{"compound": "CsAsIF3", "space_group": "C2/m", "method": "r2SCAN", "electron effective mass me* at 10° from c [m₀]": 0.72, "effective electron mass in the b direction [m₀]": 0.92, "electron eff. mass (10° off the (100) normal) [m₀]": 4.2}
{"compound": "C24H28Ni2", "space_group": "P-1", "method": "r2SCAN+rVV10", "formation energy [eV atom⁻¹]": 0.00}
{"compound": "Mg3Au4Al", "space_group": "P4/mmm", "method": "r2SCAN", "ε1 at 633 nm": -32, "imaginary part of the dielectric constant at a wavelength of 633 nm": 21}
{"compound": "HfPd9Sn2", "space_group": "P4/mmm", "method": "r2SCAN", "spectral reflectance R(λ) at 450 nm [%]": 60, "spectral reflectance R(λ) at 550 nm [%]": 62, "spectral reflectance R(λ) at 633 nm [%]": 60, "spectral reflectance R(λ) at 650 nm [%]": 61}
{"compound": "samarium borate (SmBO3)", "space_group": "P-1", "method": "r2SCAN", "distance between the nearest boron and oxygen atoms [angstrom]": 1.35, "distance between the nearest samarium and oxygen atoms [angstrom]": 2.29}
{"compound": "Sc3AlO", "space_group": "Pm-3m", "system": "neutral Al on the Sc site, supercell size: 40 atoms", "method": "HSE06", "D(E) averaged from about 0.4 eV below to about 0.4 eV above EF [states/eV per atom]": 0.542}
{"compound": "ZrCuGeAs", "space_group": "P4/nmm", "method": "r2SCAN", "spectral reflectance R(λ) at 450 nm [%]": 46, "spectral reflectance R(λ) at 550 nm [%]": 50, "spectral reflectance R(λ) at 633 nm [%]": 49, "spectral reflectance R(λ) at 650 nm [%]": 50}
{"compound": "CsCoRhF6", "space_group": "Imma", "method": "r2SCAN+U", "CBM effective mass [m₀]": 2.90}
{"compound": "Na2PO3F", "space_group": "P212121", "method": "r2SCAN shifted to the HSE06 gap", "RI (long-wavelength limit)": 1.48, "electronic dielectric constant": 2.19, "refractive index at 589 nm": 1.49, "birefringence Δn at long wavelengths": 0.023, "double refraction for 589 nm light": 0.024, "Abbe number (νd)": 81}
{"compound": "amorphous Y0.7Lu0.3O1.5 on GaN", "method": "dielectric-dependent PBE0", "remark": "a learned potential made the glass", "calculated dielectric film band gap (Eg) [eV]": 5.610}
{"compound": "ordered InSb0.5As0.5", "space_group": "P-4m2", "method": "r2SCAN+rVV10", "stiffness coefficient c11 [GPa]": 90.9, "stiffness coefficient c12 [GPa]": 23.9, "stiffness coefficient c13 [GPa]": 41.1, "stiffness coefficient c33 [GPa]": 74.1, "stiffness coefficient c44 [GPa]": 32.3, "stiffness coefficient c66 [GPa]": 16.4}
{"compound": "CaAgScTe3", "space_group": "Cmcm", "method": "r2SCAN+rVV10", "average QTAIM atomic volume of Ag [Å³]": 21.1, "average QTAIM atomic volume of Ca [Å³]": 15.2, "average QTAIM atomic volume of Sc [Å³]": 12.2, "average QTAIM atomic volume of Te [Å³]": 38.8}
{"compound": "Ni3InAs", "space_group": "Pmmn", "method": "r2SCAN", "absorption cross section per unit volume of a small sphere in water from 400 to 700 nm [μm²/μm³]": 18, "absorption cross section per unit volume of a small sphere in water from 700 to 1350 nm [μm²/μm³]": 6.1}
{"compound": "CuZnGa", "space_group": "Pnma", "method": "r2SCAN", "Cu 3d contribution to N(EF) in states per eV per Cu atom": 0.079, "Zn 3d contribution to N(EF) in states per eV per Zn atom": 0.010, "Ga 4s contribution to N(EF) in states per eV per Ga atom": 0.057, "Ga 4p contribution to N(EF) in states per eV per Ga atom": 0.49}
{"compound": "Mn4N3", "space_group": "I4/mmm", "method": "r2SCAN", "atomic volume [Å³/atom]": 10.1}
{"compound": "La7Rh3", "space_group": "P6_3mc", "method": "r2SCAN", "calculated band-gap energy [eV]": 0.00, "expt.": "band gap = 0 eV (D10_2, a metal, no gap)"}
{"compound": "SrZrN2", "space_group": "R-3m", "method": "HSE06", "magnetic moment [μB/atom]": 0.00}
{"compound": "Sr5Ta4O15", "space_group": "P-3m1", "system": "free carriers (electrons)", "method": "r2SCAN with spin–orbit coupling", "S at carrier concentration 1e+18 cm⁻³ and T = 600 K [μV K⁻¹]": -639, "S at carrier concentration 1e+19 cm⁻³ and T = 600 K [μV K⁻¹]": -442, "S at carrier concentration 1e+20 cm⁻³ and T = 600 K [μV K⁻¹]": -255, "S at carrier concentration 1e+21 cm⁻³ and T = 600 K [μV K⁻¹]": -118}
{"compound": "MnCoP", "space_group": "Pnma", "system": "neutral Co vacancy, Co-rich", "method": "r2SCAN", "unrelaxed formation energy E_f [eV]": 1.40, "total magnetic moment change ΔM [μB]": -0.3}
{"compound": "RhV2Se4", "space_group": "C2/m", "method": "r2SCAN", "ρλ product along the least favorable axis [×10⁻¹⁶ Ω m²]": 53.4}
{"compound": "Zr2AgSi", "space_group": "P4/n", "method": "r2SCAN", "remark": "the magnetic order is undecided", "maximum local magnetic moment [μB]": 0.13, "magnetic polarization J [T]": 0.04, "absolute value of the spin polarization at EF [%]": 3, "energy gain of the FM state over the most stable alternative spin configuration [meV per magnetic atom]": 3}
{"compound": "LiGeSe2", "space_group": "P-1", "system": "Ge vacancy, site 2i at 0.07 0.62 0.95, in the growth that favours it most", "method": "r2SCAN with HSE06 band edges", "remark": "further charges may be stable", "defect formation energy of the +2 charge state for EF at the valence band edge [eV]": 0.35, "defect formation energy of the +1 charge state for EF at the valence band edge [eV]": 0.71, "defect formation energy of the 0 charge state for EF at the valence band edge [eV]": 1.29, "defect formation energy of the -1 charge state for EF at the valence band edge [eV]": 2.88, "defect formation energy of the -2 charge state for EF at the valence band edge [eV]": 3.78}
{"compound": "PdRhTe4", "space_group": "P2/m", "method": "r2SCAN+rVV10", "calculated band-gap energy (incl. SOC) [eV]": 0.00}
{"compound": "Cd4OS3", "space_group": "Pmn21", "method": "HSE06", "calculated Eg (direct) [eV]": 1.80}